Sc2CI2 (P-3m1)
functional: SevenNet-l3i5+D3(BJ) (machine-learned potential)
cell volume V: 111.1 Å³
number of formula units Z: 1
volume per atom: 22.21 Å³

ordered Cd$_{0.25}$Zn$_{0.75}$S (P-4m2, no. 115)
functional: r²SCAN
cell volume V (8 atoms): 167.2 Å³

TlLiCd3O4 (Cm)
functional: MACE-MPA-0 (machine-learned potential)
cell volume V (18 atoms): 288.3 Å³

Ta$_3$GaC$_2$ (P6$_3$/mmc, no. 194)
functional: PET-OMAD-S (machine-learned potential)
cell volume V: 155.7 Å³
number of atoms in the cell: 12

Pt$_2$Al$_3$ (P-3m1, no. 164)
functional: vdW-DF2
cell volume V: 86.85 Å³
number of atoms in the cell: 5

RhPtAl$_2$ (P4/mmm, no. 123)
functional: r²SCAN
cell volume V: 55.18 Å³
number of formula units Z: 1
volume per atom: 13.80 Å³

AlBO$_3$ (C2/c, no. 15)
functional: r2SCAN0
cell volume V: 293.6 Å³
number of atoms in the cell: 40

tetragonal SrTiO$_3$
functional: GGA-PBE
cell volume V (Z = 4): 243.9 Å³

Rb$_4$Ge$_3$SiTe$_6$ (P2$_1$, no. 4)
functional: r2SCAN+rVV10
cell volume V: 1036 Å³
number of formula units Z: 2
volume per atom: 36.99 Å³

HfZr2TaMo2 (Imm2)
functional: SevenNet-l3i5 (machine-learned potential)
cell volume V (Z = 2): 234.8 Å³
volume per atom: 19.57 Å³

CoSn$_2$O$_6$ (P2, no. 3)
functional: r2SCAN+U+rVV10
cell volume V: 817.9 Å³
number of formula units Z: 8

NbBAsO (P4/nmm, no. 129)
functional: MACE-MPA-0 (machine-learned potential)
cell volume V: 102.2 Å³
number of formula units Z: 2
volume per atom: 12.78 Å³

CuAgZn$_2$ (Fm-3m, no. 225)
functional: WC
cell volume V (Z = 4): 222.5 Å³

Sn$_2$GeSiO$_8$ (I-4, no. 82)
functional: GGA-PBEsol
cell volume V: 242.1 Å³
number of formula units Z: 2

AlSiCN (Pmc21)
functional: r²SCAN
cell volume V (Z = 2): 83.36 Å³

CdPbF6 (R-3)
functional: GGA-PBEsol
cell volume V (hexagonal axes, Z = 3): 391.4 Å³